[PBEsol] Ni3Pt4Al in I4/mmm, tetragonal: λ_tr (minority spin) = 0.39